{"formula": "tetragonal NaPd₂In intermetallic", "sg": "I4/mmm", "xc": "PBEsol", "volume of the conventional unit cell [Å³]": 133.8, "number of formula units Z": 2}
{"formula": "wurtzite magnesium selenide", "sg": "P6₃mc", "xc": "vdW-DF-cx", "volume of the conventional unit cell (4 atoms) [Å³]": 108.2, "volume per atom [Å³]": 27.05}
{"formula": "trigonal Hg₃Zn₃SeTe₅", "sg": "P3m1", "xc": "LDA", "volume of the conventional unit cell (Z = 1) [Å³]": 362.8}
{"formula": "orthorhombic strontium magnesium bismuth antimonide (Sr₂MgBiSb)", "sg": "Cmc2₁", "xc": "r2SCAN+rVV10", "volume of the conventional unit cell (Z = 4) [Å³]": 685.8, "volume per atom [Å³]": 34.29}
{"formula": "orthorhombic molybdenum(III) bromide", "sg": "Pmmn", "xc": "vdW-DF3-opt2", "volume of the conventional unit cell [Å³]": 445.0, "number of atoms in the cell": 16}
{"formula": "cubic Y₄P₂S₃", "sg": "P4̄3m", "xc": "PBE", "volume of the conventional unit cell [Å³]": 265.6, "number of atoms in the cell": 9}
{"formula": "trigonal RaBa₂Lu₂UO₉", "sg": "P3̄m1", "xc": "r2SCAN", "volume of the conventional unit cell (15 atoms) [Å³]": 242.9}
{"formula": "Mn3Pt", "sg": "P4mm", "xc": "LDA", "remark": "not the ground state", "volume of the conventional unit cell (Z = 1) [Å³]": 45.65}
{"formula": "orthorhombic barium palladium germanide (BaPdGe₃)", "sg": "Fmm2", "xc": "HSE06", "volume of the conventional unit cell [Å³]": 433.1, "number of atoms in the cell": 20, "volume per atom [Å³]": 21.65}
{"formula": "tetragonal BaPb₂BrF₅", "sg": "P4/nmm", "xc": "r2SCAN", "volume of the conventional unit cell [Å³]": 345.1, "number of atoms in the cell": 18}
{"formula": "hexagonal zirconium digermanide", "sg": "P6₂22", "xc": "rev-vdW-DF2", "volume of the conventional unit cell (Z = 3) [Å³]": 162.9}
{"formula": "triclinic Au₂O₃Se₃S", "sg": "P1", "xc": "r2SCAN+rVV10", "volume of the conventional unit cell (Z = 7) [Å³]": 1231}
{"formula": "RbNaCdSnS4", "sg": "I-4", "xc": "revPBE0+SOC", "volume of the conventional unit cell [Å³]": 464.9, "number of atoms in the cell": 16}
{"formula": "hexagonal CaAgPb intermetallic", "sg": "P6̄m2", "xc": "r2SCAN", "volume of the conventional unit cell [Å³]": 231.5, "number of atoms in the cell": 9, "volume per atom [Å³]": 25.72}
{"formula": "monoclinic K₂SeS₄", "sg": "C2/c", "xc": "r2SCAN", "volume of the conventional unit cell (28 atoms) [Å³]": 844.5}
{"formula": "orthorhombic AlB₂P₃", "sg": "Fmm2", "xc": "rev-vdW-DF2", "volume of the conventional unit cell [Å³]": 461.3, "number of formula units Z": 4}